Within PET-OMat-S (machine-learned potential), LuVO3 perovskite is found to have a conventional cell volume of 224.9 Å³ and a number of atoms in the cell of 20.
Within r²SCAN, CaCu2Ga5 (Immm) is found to have a cell volume (Z = 2) of 272.3 Å³ and a volume per atom of 17.02 Å³.
TaSb2 (C2/m) was studied in WC, where its unit cell volume (Z = 4) equals 270.9 Å³ and its volume per atom equals 22.57 Å³.
Ti4AlSiC2 (P-6m2) was studied in r²SCAN, where its unit cell volume (8 atoms) equals 106.8 Å³.
AgP8I (P-1) was studied in r²SCAN, where its unit cell volume equals 570.2 Å³, its number of atoms in the cell equals 20 and its volume per atom equals 28.51 Å³.
Within r²SCAN, Pt3Co3Al2 (Pmmm) is found to have a volume of the unit cell of 106.4 Å³ and a number of formula units Z of 1.
IrSeSO8 (Cm) was studied in rev-vdW-DF2, where its volume of the unit cell (Z = 2) equals 303.7 Å³.
Ni2HfTe3 (P21/m) was studied in r2SCAN+rVV10, where its unit cell volume equals 285.2 Å³ and its number of atoms in the cell equals 12.
Within r²SCAN, Zr3V3O (Fd-3m) is found to have a unit-cell volume (112 atoms) of 1785 Å³ and a volume per atom of 15.94 Å³.
Nb3V2CN4 (R-3m) was studied in LDA, where its volume of the unit cell (hexagonal axes) equals 288.6 Å³, its number of formula units Z equals 3 and its volume per atom equals 9.620 Å³.
Within SevenNet-l3i5 (machine-learned potential), rutile TiO2 is found to have a unit cell volume (6 atoms) of 64.21 Å³.
Within r²SCAN, Hf3Mn2Fe (P4/mmm) is found to have a cell volume (Z = 1) of 99.66 Å³.
Within r²SCAN, ordered Hg0.75Zn0.25Te (Amm2) is found to have a unit cell volume of 538.8 Å³ and a number of atoms in the cell of 16.
Within r²SCAN, TlBiMoO5 (C2/m) is found to have a volume of the conventional unit cell of 570.6 Å³ and a number of atoms in the cell of 32.
Within rev-vdW-DF2, Ta4Se7S (Pm) is found to have a unit cell volume of 257.9 Å³ and a number of formula units Z of 1.
Within r²SCAN, Au6ZnAl2 (Fmmm) is found to have a conventional cell volume (36 atoms) of 591.1 Å³.
KCdSb (P4/nmm) was studied in r2SCAN+SOC, where its cell volume equals 193.4 Å³, its number of formula units Z equals 2 and its volume per atom equals 32.24 Å³.
Within MACE-MPA-0 (machine-learned potential), TaGe2 (I4/mmm) is found to have a unit cell volume (Z = 2) of 99.39 Å³.
Ta3Mn2Fe (P4/mmm) was studied in r²SCAN, where its unit cell volume equals 84.99 Å³ and its number of atoms in the cell equals 6.
HfTe5 (Cmcm) was studied in r2SCAN+rVV10, where its unit cell volume equals 807.1 Å³ and its number of atoms in the cell equals 24.
Hf5TeSe7 (Cm) was studied in r²SCAN, where its unit cell volume (26 atoms) equals 619.6 Å³ and its volume per atom equals 23.83 Å³.
Within PET-OMat-S (machine-learned potential), PtNiSi2 (Pmc21) is found to have a volume of the unit cell of 109.6 Å³ and a number of atoms in the cell of 8.
Sc2OSeF2 (R-3m) was studied in r²SCAN, where its volume of the unit cell (hexagonal axes) equals 475.7 Å³ and its number of atoms in the cell equals 36.
tetragonal SiS2 was studied in r2SCAN+rVV10, where its unit cell volume (12 atoms) equals 260.4 Å³ and its volume per atom equals 21.70 Å³.
Within PET-MAD-S 1.6+D3(BJ) (machine-learned potential), CdCl2-type CdBr2 is found to have a unit-cell volume (hexagonal axes, Z = 3) of 258.6 Å³.
Bi3O4I (P4/mmm) was studied in PBEsol, where its cell volume (Z = 1) equals 150.4 Å³ and its volume per atom equals 18.80 Å³.
RbNb3O8 (P21/m) was studied in HSE06, where its unit cell volume (Z = 2) equals 413.8 Å³.
YTiO3 (P63/mmc) was studied in MACE-MPA-0 (machine-learned potential), where its conventional cell volume (10 atoms) equals 129.0 Å³ and its volume per atom equals 12.90 Å³.
MgCd3SSe3 (P3m1) was studied in PBEsol, where its volume of the unit cell equals 213.3 Å³ and its number of formula units Z equals 1.
MnPd5Au6 (Immm) was studied in r²SCAN, where its cell volume V (24 atoms) equals 388.6 Å³.
MgGeZn2S4 (Pmm2) was studied in PBEsol, where its cell volume V equals 195.8 Å³ and its number of atoms in the cell equals 8.
WTiCSi (Pmm2) was studied in PET-OMat-S (machine-learned potential), where its unit-cell volume equals 53.33 Å³ and its number of atoms in the cell equals 4.